r²SCAN run on NaFeAs (sodium iron arsenide) (P4/nmm), for T = 300 K finished: median phonon mean free path for heat conduction = 21 nm, median group velocity of heat-carrying phonons = 2.2 km/s, median τ of heat-carrying phonons = 9.1 ps
r²SCAN run on AlVMoO7 (aluminum vanadium molybdenum oxide) (Pnma), for T = 300 K finished: median phonon mean free path for heat conduction = 7.6 nm, median group velocity of heat-carrying phonons = 3.0 km/s, median τ of heat-carrying phonons = 2.3 ps
r²SCAN run on ordered CuGaTe0.5S1.5 (C2), for T = 600 K finished: median phonon mean free path for heat conduction = 83 nm, median group velocity of heat-carrying phonons = 2.6 km/s, median τ of heat-carrying phonons = 28 ps
r²SCAN run on BaMgZnS3 (Cmcm), at 300 K finished: median phonon mean free path for heat conduction = 9.4 nm, median group velocity of heat-carrying phonons = 2.2 km/s, median τ of heat-carrying phonons = 4.7 ps
r2SCAN+rVV10 run on Sc4GeTe4 (C2/m), at 300 K finished: median phonon mean free path for heat conduction = 61 nm, median group velocity of heat-carrying phonons = 2.1 km/s, median τ of heat-carrying phonons = 25 ps
r2SCAN+U run on CaNi(AsO4)(OH) (P212121), at 600 K finished: median phonon mean free path for heat conduction = 11 nm, median group velocity of heat-carrying phonons = 3.3 km/s, median τ of heat-carrying phonons = 3.2 ps
r²SCAN run on Sr2NdSbO6 (P21/c), at 300 K finished: median phonon mean free path for heat conduction = 23 nm, median group velocity of heat-carrying phonons = 2.9 km/s, median τ of heat-carrying phonons = 7.7 ps
r²SCAN run on omega-phase Ti, for T = 600 K finished: median phonon mean free path for heat conduction = 12 nm, median group velocity of heat-carrying phonons = 3.3 km/s, median τ of heat-carrying phonons = 3.7 ps
r2SCAN+rVV10 run on CuAuIn2Te4 (copper gold indium telluride) (I-42m), for T = 300 K finished: median phonon mean free path for heat conduction = 12 nm, median group velocity of heat-carrying phonons = 1.4 km/s, median τ of heat-carrying phonons = 7.6 ps
r²SCAN run on TiSn7O16 (Immm), at 300 K finished: median phonon mean free path for heat conduction = 73 nm, median group velocity of heat-carrying phonons = 3.6 km/s, median τ of heat-carrying phonons = 20 ps
r²SCAN run on Gd2Si2O7 (P21/c), for T = 300 K finished: median phonon mean free path for heat conduction = 37 nm, median group velocity of heat-carrying phonons = 2.8 km/s, median τ of heat-carrying phonons = 12 ps
r2SCAN+U run on MnOF (P41212), for T = 600 K finished: median phonon mean free path for heat conduction = 10 nm, median group velocity of heat-carrying phonons = 3.5 km/s, median τ of heat-carrying phonons = 2.4 ps
r²SCAN run on AgNi2VS4 (P-42m), at 600 K finished: median phonon mean free path for heat conduction = 15 nm, median group velocity of heat-carrying phonons = 2.0 km/s, median τ of heat-carrying phonons = 6.7 ps
r²SCAN run on CaY2O4 (Fd-3m), at 600 K finished: median phonon mean free path for heat conduction = 55 nm, median group velocity of heat-carrying phonons = 3.5 km/s, median τ of heat-carrying phonons = 15 ps
r2SCAN+U run on YFeW2O8 (yttrium iron tungsten oxide) (P-1), for T = 300 K finished: median phonon mean free path for heat conduction = 15 nm, median group velocity of heat-carrying phonons = 2.3 km/s, median τ of heat-carrying phonons = 6.5 ps
r²SCAN run on La2N2S (C2/c), for T = 300 K finished: median phonon mean free path for heat conduction = 30 nm, median group velocity of heat-carrying phonons = 2.7 km/s, median τ of heat-carrying phonons = 10 ps
r2SCAN+rVV10 run on ZnBeTe2 (zinc beryllium telluride) (I-42d), for T = 600 K finished: median phonon mean free path for heat conduction = 84 nm, median group velocity of heat-carrying phonons = 2.2 km/s, median τ of heat-carrying phonons = 40 ps
r²SCAN run on CaZnO2 (Pnma), at 300 K finished: median phonon mean free path for heat conduction = 4.3 nm, median group velocity of heat-carrying phonons = 2.8 km/s, median τ of heat-carrying phonons = 1.8 ps
r²SCAN run on LaCuSe2 (lanthanum copper selenide) (P21/c), for T = 300 K finished: median phonon mean free path for heat conduction = 22 nm, median group velocity of heat-carrying phonons = 2.1 km/s, median τ of heat-carrying phonons = 10 ps
r²SCAN run on Y3CuGeSe7 (P63), at 600 K finished: median phonon mean free path for heat conduction = 12 nm, median group velocity of heat-carrying phonons = 2.2 km/s, median τ of heat-carrying phonons = 4.6 ps
r²SCAN run on Hf2ZrPt4Sb4 (hafnium zirconium platinum antimonide) (I-42m), for T = 300 K finished: median phonon mean free path for heat conduction = 97 nm, median group velocity of heat-carrying phonons = 2.0 km/s, median τ of heat-carrying phonons = 38 ps
r²SCAN run on L10 NiCu (P4/mmm), for T = 300 K finished: median phonon mean free path for heat conduction = 12 nm, median group velocity of heat-carrying phonons = 2.7 km/s, median τ of heat-carrying phonons = 3.8 ps
r²SCAN run on TiGeSi (C2/c), for T = 300 K finished: median phonon mean free path for heat conduction = 35 nm, median group velocity of heat-carrying phonons = 3.5 km/s, median τ of heat-carrying phonons = 9.4 ps
r2SCAN+rVV10 run on SrCa2Sb2 (strontium calcium antimonide) (P-3m1), for T = 600 K finished: median phonon mean free path for heat conduction = 13 nm, median group velocity of heat-carrying phonons = 2.1 km/s, median τ of heat-carrying phonons = 5.3 ps
r2SCAN+rVV10 run on Y2Te2S (Ibam), for T = 300 K finished: median phonon mean free path for heat conduction = 9.4 nm, median group velocity of heat-carrying phonons = 1.8 km/s, median τ of heat-carrying phonons = 5.2 ps
r²SCAN run on Cr2VSe4 (C2/m), at 300 K finished: median phonon mean free path for heat conduction = 41 nm, median group velocity of heat-carrying phonons = 2.4 km/s, median τ of heat-carrying phonons = 16 ps
r2SCAN+U run on CaV4O9 (calcium vanadium oxide) (P4/n), for T = 300 K finished: median phonon mean free path for heat conduction = 45 nm, median group velocity of heat-carrying phonons = 3.3 km/s, median τ of heat-carrying phonons = 11 ps
r²SCAN run on Ba4SrF10 (I4/m), at 300 K finished: median phonon mean free path for heat conduction = 46 nm, median group velocity of heat-carrying phonons = 2.3 km/s, median τ of heat-carrying phonons = 18 ps
r²SCAN run on Sc11Ge10 (scandium germanide) (I4/mmm), for T = 600 K finished: median phonon mean free path for heat conduction = 15 nm, median group velocity of heat-carrying phonons = 3.0 km/s, median τ of heat-carrying phonons = 4.2 ps
r²SCAN run on MgSe2 (magnesium selenide) (Pnnm), for T = 300 K finished: median phonon mean free path for heat conduction = 28 nm, median group velocity of heat-carrying phonons = 2.3 km/s, median τ of heat-carrying phonons = 14 ps
r²SCAN run on Rb2SnO2 (rubidium tin oxide) (P212121), for T = 300 K finished: median phonon mean free path for heat conduction = 11 nm, median group velocity of heat-carrying phonons = 1.6 km/s, median τ of heat-carrying phonons = 6.9 ps
r2SCAN+rVV10 run on LaBiS3 (lanthanum bismuth sulfide) (P21/m), for T = 600 K finished: median phonon mean free path for heat conduction = 8.3 nm, median group velocity of heat-carrying phonons = 1.9 km/s, median τ of heat-carrying phonons = 4.2 ps